First-principles data

DD-RSH-CAM run on RuAsSe in P21, missing As atom, crystallographic site 2a located at 0.35, 0.63, 0.38 finished: acceptor ionization energy (-1/0) = 0.85 eV, charge-state transition level (-1/0) under the CBM = 0.67 eV
r²SCAN+U run on Gd7Ti8O26 in P1 finished: formation energy from the elements = -3.5 eV per atom
r2SCAN meta-GGA run on Ti7Nb2Mn12AlSn2 in P-3m1 (remark: the magnetic order is undecided) finished: net spin moment = 0.6 μ_B/atom
DFT (PBEsol) run on Na2Li2Ca4SbAsP2 in Pm finished: formation energy from the elements = -0.9 eV per atom
r2SCAN meta-GGA run on ZrTaMo in Imma finished: real part of the dielectric function at 633 nm = 2.7, dielectric loss factor ε″ at 633 nm wavelength = 36
r2SCAN meta-GGA run on HgZn4Te5 in R3m finished: me* = 0.08 m_e
r²SCAN+rVV10 run on C9H13EuN4O9 in P-1 finished: modulus of rigidity (G) = 17.6 GPa, elastic modulus (E) = 44.9 GPa, Poisson's ratio (μ) = 0.28, mass per unit volume = 2.48 g/cm³, bulk modulus = 29.4 GPa, universal anisotropy factor AU = 2.7
r²SCAN+U+rVV10 run on ScInVCl6 in P-31c finished: average Bader volume per Sc atom = 9.6 Å3, average Bader volume per In atom = 31.4 Å3, average Bader volume per V atom = 11.3 Å3, average Bader volume per Cl atom = 31.2 Å3
r2SCAN meta-GGA run on Co18Ni8Sn in Im-3m finished: max. atomic moment = 2.09 μB, magnetisation μ0M = 1.53 T, absolute value of the spin polarization at EF = 64 %, energy advantage of parallel spin alignment over the best alternative arrangement = 60 meV per magnetic atom
r²SCAN with spin–orbit coupling run on FePdAl2 in P4/mmm finished: magnetic anisotropy energy density = 0.50 MJ/m³, magnetic anisotropy ΔE = 0.16 meV per magnetic atom
r2SCAN meta-GGA run on Cs2HgB9Se9 in P-1 finished: r2SCAN Eg w/o SOC = 2.29 eV
r²SCAN+rVV10 with HSE06 band edges run on hexagonal TaB2(10-11)/rock-salt NiO(100) stack (remark: this method failed a lab check: a barrier's change between two metals on one substrate) finished: φBn = 2.68 eV, φBp = 1.94 eV
r2SCAN meta-GGA run on Ba2Pd3CuGa4 in P-4m2 finished: width of the photon-energy range with hyperbolic dispersion = 0.00 eV, average imaginary part of the interband relative permittivity (800–2500 nm) = 39
r2SCAN meta-GGA run on LaInGa2 in P4/mmm finished: L* (CIELAB colour) = 89, redness (a*) = 0.00, b* = 1, chroma in the CIE L*a*b* colour space = 1
HSE06 hybrid DFT run on CaYAuS3 in Cmcm finished: theoretical minimum direct energy gap = 2.44 eV, theoretical SOC-corrected band gap = 2.40 eV, theoretical direct band gap with SOC = 2.40 eV
r2SCAN meta-GGA run on MgH2 in Pbca finished: effective electron mass in the a direction = 0.42 m_e, b-axis electron effective mass = 0.68 m_e, effective mass of electrons along the crystallographic c axis = 1.0 m_e
r2SCAN meta-GGA run on HfNi5Si in P4/mmm finished: reflectivity (450 nm) = 54 %, reflectivity (550 nm) = 62 %, reflectivity (633 nm) = 62 %, reflectivity (650 nm) = 62 %
r²SCAN+rVV10 with HSE06 band edges run on C22H24N4O4Zn in P-1, missing H atom, 2i site at (0.35, 0.5, 0.93) finished: N_unpaired (q = +1) = 0.00, N_unpaired (q = 0) = 1, N_unpaired (q = -1) = 0.00
r2SCAN meta-GGA run on YSc5Mg4 in P4/mmm finished: maximum ρλ over the transport axes = 31.9 ×10⁻¹⁶ Ω m², transport spin polarization = -7 %
r2SCAN meta-GGA run on W3Fe3N in Fd-3m finished: tungsten 5d density of states at the Fermi energy per eV per tungsten atom = 0.83, iron 3d density of states at the Fermi energy per eV per iron atom = 0.77, nitrogen 2p density of states at the Fermi energy per eV per nitrogen atom = 0.10
r2SCAN meta-GGA run on LiCuAl in P3m1 finished: mass per unit volume = 4.12 g/cm³, E_coh = 3.26 eV per atom, density of states at the Fermi level = 0.207 per eV per atom
r²SCAN+rVV10 run on GeSe2 in Ibam, (010)-oriented surface, top layer Se, then Ge finished: Se surface-atom displacement along the outward normal, referenced to the slab center = 0.09 Å
r2SCAN meta-GGA run on Sr2Cu4GeAs3 in P-4m2 finished: DOS at EF = 0.32 per eV per atom
r2SCAN meta-GGA run on Au5Ga2Al2 in P-1 finished: formation energy from the elements = -0.2 eV per atom
HSE06 hybrid DFT run on CsCuAs in C2/m, -1.5% biaxial strain in the (100) plane finished: theoretical VBM–CBM gap = 0.0 eV
r2SCAN meta-GGA run on FeNiGe in Cmcm, (011)-oriented surface finished: surface energy γ = 1.5 J/m²
r2SCAN meta-GGA run on SrAg2P4O12 in P4/nbm, temp. 300 K finished: lattice thermal conductivity (κl) along [100] = 1.6 W m⁻¹ K⁻¹, b-direction phonon thermal conductivity kph = 1.6 W m⁻¹ K⁻¹, lattice thermal conductivity along the c axis = 1.6 W m⁻¹ K⁻¹
r2SCAN meta-GGA run on SrAl12O19 in P63/mmc, (10-10)-oriented surface, top layer Sr (out of SrAl6O2), then O, half a layer of O, Al6O2 (out of SrAl6O2) and 2 O, from the bulk band edges finished: E_vac − E_CBM = 0.8 eV
HSE06 hybrid DFT run on AgCd2GaSe4 in I-42m, Ag on Cd's site finished: acceptor ionization energy (-1/0) = 0.32 eV, charge-state transition level (-1/0) under the CBM = 1.12 eV
r2SCAN meta-GGA run on MgCuAg2 in I-4m2 finished: ε2 at 3 eV excluding the intraband (Drude) term = 9.7, ε2 at 5 eV excluding the intraband (Drude) term = 3.3
r2SCAN meta-GGA run on Co3Pt5 in Cmmm finished: root-mean-square displacement of Co along one axis at 0 K = 0.042 Å, root-mean-square displacement of Pt along one axis at 0 K = 0.028 Å
r2SCAN meta-GGA run on Mg5Ga12Al2 in C2/m finished: 4s orbital population per Ga atom (occupied states) = 1.2, gallium 4s band centre (filled states only, Fermi level at zero) = -6.26 eV, 4p orbital population per Ga atom (occupied states) = 2.4, gallium 4p band centre (filled states only, Fermi level at zero) = -3.77 eV, 3p orbital population per Al atom (occupied states) = 1.9, aluminum 3p band centre (filled states only, Fermi level at zero) = -4.51 eV